compound & functional & remark & result \\
\hline
Ge0.47Te0.27Se0.26 glass & r2SCAN+rVV10 & a learned potential made the glass; this method failed its lab check; its conductivities tend to be low & kAF (T = 600 K) 0.174 W/mK \\
Te0.44S0.37Ge0.19 glass & r2SCAN+rVV10 & a learned potential made the glass; the alloy has partly unmixed; this method failed its lab check; its conductivities tend to be low & kAF (T = 100 K) 0.122 W/mK; kAF (T = 150 K) 0.131 W/mK; kAF (T = 200 K) 0.135 W/mK; kAF (T = 250 K) 0.137 W/mK; kAF (T = 400 K) 0.140 W/mK; kAF (T = 500 K) 0.141 W/mK \\
amorphous Sb20Ge16Se64 & r2SCAN+rVV10 & a learned potential made the glass; this method failed its lab check; its conductivities tend to be low & kAF (T = 600 K) 0.150 W/mK \\
Ge0.41Te0.31As0.2Sb0.08 glass & r2SCAN+rVV10 & a learned potential made the glass; this method failed its lab check; its conductivities tend to be low & kAF (T = 100 K) 0.157 W/mK; kAF (T = 150 K) 0.166 W/mK; kAF (T = 200 K) 0.170 W/mK; kAF (T = 250 K) 0.171 W/mK; kAF (T = 400 K) 0.173 W/mK; kAF (T = 500 K) 0.174 W/mK \\
AlBOx glass (Al:B = 74:26) & r2SCAN+rVV10 & a learned potential made the glass; this method failed its lab check; its conductivities tend to be low & kAF (T = 100 K) 0.486 W/mK; kAF (T = 150 K) 0.759 W/mK; kAF (T = 200 K) 0.969 W/mK; kAF (T = 250 K) 1.13 W/mK; kAF (T = 400 K) 1.39 W/mK; kAF (T = 500 K) 1.48 W/mK \\
Ta0.5Ti0.42Nb0.08Ox glass & r2SCAN+rVV10 & a learned potential made the glass; this method failed its lab check; its conductivities tend to be low & kAF (T = 100 K) 0.393 W/mK; kAF (T = 150 K) 0.546 W/mK; kAF (T = 200 K) 0.656 W/mK; kAF (T = 250 K) 0.736 W/mK; kAF (T = 400 K) 0.872 W/mK; kAF (T = 500 K) 0.916 W/mK \\
Zn0.78Ga0.22Ox glass & r2SCAN+rVV10 & a learned potential made the glass; this method failed its lab check; its conductivities tend to be low & kAF (T = 100 K) 0.467 W/mK; kAF (T = 150 K) 0.589 W/mK; kAF (T = 200 K) 0.668 W/mK; kAF (T = 250 K) 0.720 W/mK; kAF (T = 400 K) 0.799 W/mK; kAF (T = 500 K) 0.822 W/mK \\
CH glass (atomic ratio C:H = 54:46, 1.783 g/cc) & r2SCAN+rVV10 & a learned potential made the glass; this method failed its lab check; its conductivities tend to be low & kAF (T = 100 K) 0.351 W/mK; kAF (T = 150 K) 0.540 W/mK; kAF (T = 200 K) 0.698 W/mK; kAF (T = 250 K) 0.828 W/mK; kAF (T = 400 K) 1.10 W/mK; kAF (T = 500 K) 1.22 W/mK \\
In2O3-ZnO glass (molar ratio 71:29) & r2SCAN+rVV10 & a learned potential made the glass; this method failed its lab check; its conductivities tend to be low & kAF (T = 600 K) 0.913 W/mK \\
amorphous Hf66Ta17Zr17 oxide & r2SCAN+rVV10 & a learned potential made the glass; this method failed its lab check; its conductivities tend to be low & kAF (T = 600 K) 0.975 W/mK \\
Se0.52As0.39Te0.09 glass & r2SCAN+rVV10 & a learned potential made the glass; this method failed its lab check; its conductivities tend to be low & kAF (T = 100 K) 0.135 W/mK; kAF (T = 150 K) 0.143 W/mK; kAF (T = 200 K) 0.146 W/mK; kAF (T = 250 K) 0.148 W/mK; kAF (T = 400 K) 0.150 W/mK; kAF (T = 500 K) 0.151 W/mK \\
Te0.89Sn0.11 glass & r2SCAN+rVV10 & a learned potential made the glass; this method failed its lab check; its conductivities tend to be low & kAF (T = 600 K) 0.161 W/mK \\
Ti0.38Zr0.28Y0.21Lu0.13Ox glass & r2SCAN+rVV10 & a learned potential made the glass; this method failed its lab check; its conductivities tend to be low & kAF (T = 100 K) 0.457 W/mK; kAF (T = 150 K) 0.655 W/mK; kAF (T = 200 K) 0.800 W/mK; kAF (T = 250 K) 0.902 W/mK; kAF (T = 400 K) 1.07 W/mK; kAF (T = 500 K) 1.12 W/mK \\
HfTiZrOx glass (Hf:Ti:Zr = 54:24:22) & r2SCAN+rVV10 & a learned potential made the glass; this method failed its lab check; its conductivities tend to be low & kAF (T = 100 K) 0.405 W/mK; kAF (T = 150 K) 0.586 W/mK; kAF (T = 200 K) 0.725 W/mK; kAF (T = 250 K) 0.828 W/mK; kAF (T = 400 K) 0.994 W/mK; kAF (T = 500 K) 1.05 W/mK \\
arsenic-selenium glass (20 at.% As and 80 at.% Se) & r2SCAN+rVV10 & a learned potential made the glass; this method failed its lab check; its conductivities tend to be low & kAF (T = 600 K) 0.140 W/mK \\
amorphous Si51La34B15 oxide & r2SCAN+rVV10 & a learned potential made the glass; this method failed its lab check; its conductivities tend to be low & kAF (T = 600 K) 0.724 W/mK \\
Si0.61Al0.39Ox glass & r2SCAN+rVV10 & a learned potential made the glass; this method failed its lab check; its conductivities tend to be low & kAF (T = 600 K) 1.12 W/mK \\
silicon-carbon-nitrogen glass (38 at.% Si, 40 at.% C and 22 at.% N, 2.234 g/cc) & r2SCAN+rVV10 & a learned potential made the glass; this method failed its lab check; its conductivities tend to be low & kAF (T = 600 K) 1.18 W/mK \\
amorphous N40Si30B15H15 at 2.541 g/cm³ & r2SCAN+rVV10 & a learned potential made the glass; this method failed its lab check; its conductivities tend to be low & kAF (T = 600 K) 1.32 W/mK \\
silicon-carbon-nitrogen glass (78 at.% Si, 13 at.% C and 9 at.% N, 2.483 g/cc) & r2SCAN+rVV10 & a learned potential made the glass; this method failed its lab check; its conductivities tend to be low & kAF (T = 100 K) 0.417 W/mK; kAF (T = 150 K) 0.578 W/mK; kAF (T = 200 K) 0.674 W/mK; kAF (T = 250 K) 0.733 W/mK; kAF (T = 400 K) 0.813 W/mK; kAF (T = 500 K) 0.835 W/mK \\
Te0.53As0.47 glass & r2SCAN+rVV10 & a learned potential made the glass; this method failed its lab check; its conductivities tend to be low & kAF (T = 100 K) 0.122 W/mK; kAF (T = 150 K) 0.127 W/mK; kAF (T = 200 K) 0.129 W/mK; kAF (T = 250 K) 0.130 W/mK; kAF (T = 400 K) 0.131 W/mK; kAF (T = 500 K) 0.131 W/mK \\
amorphous Ta42Te58 oxide & r2SCAN+rVV10 & a learned potential made the glass; this method failed its lab check; its conductivities tend to be low & kAF (T = 600 K) 0.637 W/mK \\
Ta0.55Al0.45Ox glass & r2SCAN+rVV10 & a learned potential made the glass; this method failed its lab check; its conductivities tend to be low & kAF (T = 600 K) 0.910 W/mK \\
SiH glass (atomic ratio Si:H = 66:34, 2.218 g/cc) & r2SCAN+rVV10 & a learned potential made the glass; this method failed its lab check; its conductivities tend to be low & kAF (T = 600 K) 0.639 W/mK \\
Sn0.57Si0.29W0.14Ox glass & r2SCAN+rVV10 & a learned potential made the glass; this method failed its lab check; its conductivities tend to be low & kAF (T = 100 K) 0.330 W/mK; kAF (T = 150 K) 0.425 W/mK; kAF (T = 200 K) 0.487 W/mK; kAF (T = 250 K) 0.530 W/mK; kAF (T = 400 K) 0.604 W/mK; kAF (T = 500 K) 0.628 W/mK \\
Ti0.62Nb0.24Lu0.14Ox glass & r2SCAN+rVV10 & a learned potential made the glass; this method failed its lab check; its conductivities tend to be low & kAF (T = 100 K) 0.428 W/mK; kAF (T = 150 K) 0.617 W/mK; kAF (T = 200 K) 0.757 W/mK; kAF (T = 250 K) 0.858 W/mK; kAF (T = 400 K) 1.03 W/mK; kAF (T = 500 K) 1.08 W/mK \\
Sb0.39Se0.39Ge0.22 glass & r2SCAN+rVV10 & a learned potential made the glass; this method failed its lab check; its conductivities tend to be low & kAF (T = 100 K) 0.142 W/mK; kAF (T = 150 K) 0.149 W/mK; kAF (T = 200 K) 0.152 W/mK; kAF (T = 250 K) 0.154 W/mK; kAF (T = 400 K) 0.155 W/mK; kAF (T = 500 K) 0.156 W/mK \\
silicon-nitrogen glass (88 at.% Si and 12 at.% N, 2.424 g/cc) & r2SCAN+rVV10 & a learned potential made the glass; this method failed its lab check; its conductivities tend to be low & kAF (T = 100 K) 0.461 W/mK; kAF (T = 150 K) 0.618 W/mK; kAF (T = 200 K) 0.708 W/mK; kAF (T = 250 K) 0.762 W/mK; kAF (T = 400 K) 0.834 W/mK; kAF (T = 500 K) 0.853 W/mK \\
Pb0.46Ga0.4Te0.14Ox glass & r2SCAN+rVV10 & a learned potential made the glass; this method failed its lab check; its conductivities tend to be low & kAF (T = 600 K) 0.434 W/mK \\
B0.7P0.3Ox glass & r2SCAN+rVV10 & a learned potential made the glass; this method failed its lab check; its conductivities tend to be low & kAF (T = 100 K) 0.340 W/mK; kAF (T = 150 K) 0.476 W/mK; kAF (T = 200 K) 0.584 W/mK; kAF (T = 250 K) 0.671 W/mK; kAF (T = 400 K) 0.853 W/mK; kAF (T = 500 K) 0.931 W/mK \\